DFT results

crystal	symmetry	case	method	result
Bi4Nb4O15Cl2	P-1	-	r2SCAN+D4	shear modulus μ 45 GPa; E-modulus 113 GPa
VSCl	P21/m, #11	-	r2SCAN+rVV10	shear modulus μ 27 GPa; E-modulus 64 GPa
MgMn2N2	P42/nmc	-	r2SCAN	shear modulus μ 45 GPa; E-modulus 120 GPa
Ti5Pt6Zn	Immm, #71	-	r2SCAN	shear modulus μ 87.0 GPa; E-modulus 229 GPa; lateral contraction ratio ν 0.32; crystallographic density Dx 13.5 g/cm^3; hydrostatic bulk modulus 207 GPa; elastic anisotropy index Aᵁ 0.63
BeInGaSe4	I-4, #82	-	r2SCAN	shear modulus μ 27 GPa; E-modulus 68 GPa
MgBe7O8	P3m1, #156	-	r2SCAN	shear modulus μ 134 GPa; E-modulus 329 GPa
Ti3In2Al	P4/mmm	-	r2SCAN	shear modulus μ 69.2 GPa; E-modulus 171 GPa; lateral contraction ratio ν 0.24; crystallographic density Dx 6.12 g/cm^3; hydrostatic bulk modulus 108 GPa; elastic anisotropy index Aᵁ 0.35
Ag2CoF5	Pbam	-	r2SCAN+U+rVV10	shear modulus μ 23.4 GPa; E-modulus 64.2 GPa; lateral contraction ratio ν 0.37; crystallographic density Dx 6.37 g/cm^3; hydrostatic bulk modulus 78.3 GPa; elastic anisotropy index Aᵁ 0.48
Ge2MoO7	Cm, #8	-	r2SCAN	shear modulus μ 16 GPa; E-modulus 36 GPa
ordered SrMgGe0.5Si0.5	P4mm, #99	-	r2SCAN	shear modulus μ 33.9 GPa; E-modulus 81.2 GPa; lateral contraction ratio ν 0.20; crystallographic density Dx 3.46 g/cm^3; hydrostatic bulk modulus 44.5 GPa; elastic anisotropy index Aᵁ 0.24
Cr2Zn2Al7	C2/m	-	r2SCAN	shear modulus μ 65.8 GPa; E-modulus 160 GPa; lateral contraction ratio ν 0.22; crystallographic density Dx 4.27 g/cm^3; hydrostatic bulk modulus 95.0 GPa; elastic anisotropy index Aᵁ 0.18
WCr2Ni9	P4/mmm	-	r2SCAN	shear modulus μ 101 GPa; E-modulus 262 GPa; lateral contraction ratio ν 0.29; crystallographic density Dx 9.99 g/cm^3; hydrostatic bulk modulus 211 GPa; elastic anisotropy index Aᵁ 0.69
Ba2PdO2F2	I4/mmm, #139	-	r2SCAN	shear modulus μ 39.7 GPa; E-modulus 104 GPa; lateral contraction ratio ν 0.31; crystallographic density Dx 6.18 g/cm^3; hydrostatic bulk modulus 88.8 GPa; elastic anisotropy index Aᵁ 0.16
TiSnS4	C2/m, #12	-	r2SCAN+rVV10	shear modulus μ 22.5 GPa; E-modulus 56.0 GPa; lateral contraction ratio ν 0.24; crystallographic density Dx 3.79 g/cm^3; hydrostatic bulk modulus 26.7 GPa; elastic anisotropy index Aᵁ 4.8
ordered MnCoSb0.25As0.75	P-43m, #215	-	r2SCAN	shear modulus μ 65 GPa; E-modulus 163 GPa
AgNiPdO4	Imma, #74	-	r2SCAN+U	shear modulus μ 24.3 GPa; E-modulus 69.3 GPa; lateral contraction ratio ν 0.42; crystallographic density Dx 6.86 g/cm^3; hydrostatic bulk modulus 145 GPa
Sc3Co8Sn	P3m1, #156	spin-unpolarized	r2SCAN	shear modulus μ 72.3 GPa; E-modulus 192 GPa
MgGaAs	Cmcm, #63	-	r2SCAN	shear modulus μ 31.3 GPa; E-modulus 80.6 GPa; lateral contraction ratio ν 0.29; crystallographic density Dx 4.57 g/cm^3; hydrostatic bulk modulus 63.4 GPa; elastic anisotropy index Aᵁ 1.6
C12H12AlCl2N	P21	-	r2SCAN+rVV10	shear modulus μ 4.8 GPa; E-modulus 12.6 GPa; lateral contraction ratio ν 0.31; crystallographic density Dx 1.45 g/cm^3; hydrostatic bulk modulus 10.6 GPa; elastic anisotropy index Aᵁ 2.2
MgSc2S4	Cmc21, #36	-	r2SCAN	shear modulus μ 39 GPa; E-modulus 100 GPa
Zr2Se3	C2/c, #15	-	r2SCAN	shear modulus μ 47.7 GPa; E-modulus 119 GPa; lateral contraction ratio ν 0.25; crystallographic density Dx 6.02 g/cm^3; hydrostatic bulk modulus 79.0 GPa; elastic anisotropy index Aᵁ 1.2
La3Au4Si2	C2/m, #12	-	r2SCAN	shear modulus μ 37.3 GPa; E-modulus 98.5 GPa; lateral contraction ratio ν 0.32; crystallographic density Dx 9.81 g/cm^3; hydrostatic bulk modulus 86.5 GPa; elastic anisotropy index Aᵁ 0.29
CeRh3B2	P6/mmm, #191	-	r2SCAN	shear modulus μ 106 GPa; E-modulus 274 GPa; lateral contraction ratio ν 0.29; crystallographic density Dx 9.78 g/cm^3; hydrostatic bulk modulus 220 GPa; elastic anisotropy index Aᵁ 0.52
Ag2Sc2SnS6	C2/m, #12	-	r2SCAN	shear modulus μ 15.8 GPa; E-modulus 41.4 GPa; lateral contraction ratio ν 0.31; crystallographic density Dx 4.35 g/cm^3; hydrostatic bulk modulus 14.6 GPa; elastic anisotropy index Aᵁ 17
KCN4HO5	Cc, #9	-	r2SCAN	shear modulus μ 8.6 GPa; E-modulus 22.2 GPa; lateral contraction ratio ν 0.30; crystallographic density Dx 2.14 g/cm^3; hydrostatic bulk modulus 16.0 GPa; elastic anisotropy index Aᵁ 5.4
PdPt7	Fm-3m, #225	-	r2SCAN	shear modulus μ 59.6 GPa; E-modulus 166 GPa; lateral contraction ratio ν 0.39; crystallographic density Dx 20.1 g/cm^3; hydrostatic bulk modulus 254 GPa
CuScI4	C2/m, #12	-	r2SCAN+D4	shear modulus μ 10 GPa; E-modulus 25 GPa
Sr7Sn(BO3)6	R-3, #148	-	r2SCAN	shear modulus μ 39.9 GPa; E-modulus 100 GPa; lateral contraction ratio ν 0.26; crystallographic density Dx 4.34 g/cm^3; hydrostatic bulk modulus 66.7 GPa; elastic anisotropy index Aᵁ 0.25
ScNbO4	C2/c, #15	-	r2SCAN	shear modulus μ 54.6 GPa; E-modulus 148 GPa; lateral contraction ratio ν 0.35; crystallographic density Dx 5.09 g/cm^3; hydrostatic bulk modulus 157 GPa; elastic anisotropy index Aᵁ 2.6
Mg4Pt2InSi	P-6m2, #187	-	r2SCAN	shear modulus μ 51.2 GPa; E-modulus 131 GPa; lateral contraction ratio ν 0.28; crystallographic density Dx 7.15 g/cm^3; hydrostatic bulk modulus 95.2 GPa; elastic anisotropy index Aᵁ 0.45
Mg8Sn	I4/mmm, #139	-	r2SCAN	shear modulus μ 21.7 GPa; E-modulus 55.6 GPa; lateral contraction ratio ν 0.28; crystallographic density Dx 2.56 g/cm^3; hydrostatic bulk modulus 42.3 GPa; elastic anisotropy index Aᵁ 0.09
Ca3Pd2Zn2As4	P-3m1, #164	-	r2SCAN	shear modulus μ 33.9 GPa; E-modulus 87.9 GPa; lateral contraction ratio ν 0.30; crystallographic density Dx 5.43 g/cm^3; hydrostatic bulk modulus 69.2 GPa; elastic anisotropy index Aᵁ 0.36